DFT results

When Mg2CuGaSe4 (space group I-4, no. 82) (pressurized to 2 GPa) is calculated with r2SCAN, the average volume per atom is 23 Å^3/atom.